| formula | space group | theory | optical absorption per unit volume of a small spherical particle in water between 400 and 700 nm [μm²/μm³] | optical absorption per unit volume of a small spherical particle in water between 700 and 1350 nm [μm²/μm³] |
|---|---|---|---|---|
| AgAu3 | I4/mmm | r²SCAN | 34 | 0.82 |